Formula	Symmetry	System	Theory	Remark	Result
ordered Cd0.8Zn0.2S	R3m, no. 160	-	DFT-r2SCAN	signs depend on the cell's orientation	piezoelectric matrix element d15 (strain-charge form) -8.1 pC/N; piezoelectric matrix element d22 (strain-charge form) -2.6 pC/N; piezoelectric matrix element d31 (strain-charge form) -2.8 pC/N; piezoelectric matrix element d33 (strain-charge form) 5.1 pC/N
SrCaMgAsP	Cmc21	-	r2SCAN+rVV10	-	F_vib including zero-point energy at 50 K 33 meV atom⁻¹; F_vib including zero-point energy at 100 K 30 meV atom⁻¹; F_vib including zero-point energy at 200 K 13 meV atom⁻¹; F_vib including zero-point energy at 298 K -16 meV atom⁻¹; F_vib including zero-point energy at 600 K -144 meV atom⁻¹; F_vib including zero-point energy at 1000 K -374 meV atom⁻¹
CuTiNiN glass (atomic ratio Cu:Ti:Ni:N = 63:14:7:16)	-	-	DFT-r2SCAN	a learned potential made the glass; the alloy has partly unmixed; some cells are partly ordered	mass density 7.53 g cm⁻³
Ga2SeS2	Cc, no. 9	-	DFT-r2SCAN	-	E(VB) − E(VB−1) 0.24 eV
Tb2CuGe4O12	P-1	at 600 K	DFT-r2SCAN	-	phonon frequency below which 50% of the heat is carried for a grain size of 100 nm 57 cm^-1; phonon frequency below which 90% of the heat is carried for a grain size of 100 nm 256 cm^-1
amorphous TeO2	-	interstitial O, mean over sites	DFT-r2SCAN	the same calculation in HSE06 failed its lab check; a learned potential made the glass	donor level (+1/0) above E_v 0.21 eV; acceptor level (0/-1) above E_v 1.56 eV; double acceptor level (-1/-2) above E_v 0.62 eV; transition level (0/-2) above E_v 1.09 eV
Tl3Ce3HfS8	R-3m	-	r2SCAN+rVV10 shifted to the HSE06 gap	-	calculated optical absorption onset relative to E_g 0.13 eV; direct absorption onset at α = 10 μm⁻¹ 4.12 eV; direct contribution to the absorption coefficient at 589 nm 1.0 per μm; ideal PCE at 0.5 μm absorber thickness (direct transitions only) 15.0 %
a-Al2O3/crystalline Ir3Tc interface, interfacial oxygen 2 nm⁻²	-	-	r2SCAN with HSE06 band edges	a learned potential made the glass; doubtful	barrier height Φ_Bp 3.287 eV
xenotime holmium phosphate	-	-	AM05	-	single-crystal elastic constant C33 374 GPa; single-crystal elastic constant C44 75.6 GPa; single-crystal elastic constant C66 19.6 GPa
SnIn2CaO6	R3, no. 146	-	DFT-r2SCAN	-	298 K rms displacement ⟨u_c²⟩^(1/2) of calcium atoms 0.081 angstrom; rms thermal displacement of Ca atoms normal to the c axis at 298 K 0.074 angstrom; 298 K rms displacement ⟨u_c²⟩^(1/2) of indium atoms 0.070 angstrom; rms thermal displacement of In atoms normal to the c axis at 298 K 0.064 angstrom; 298 K rms displacement ⟨u_c²⟩^(1/2) of tin atoms 0.063 angstrom; rms thermal displacement of Sn atoms normal to the c axis at 298 K 0.059 angstrom
Cu5Ti	Cmmm, no. 65	-	DFT-r2SCAN	-	interband contribution to ε_2 at 3 eV 29; interband contribution to ε_2 at 5 eV 4.7
OsKTeO6	P312, no. 149	-	DFT-r2SCAN	-	volume 16 Å³/atom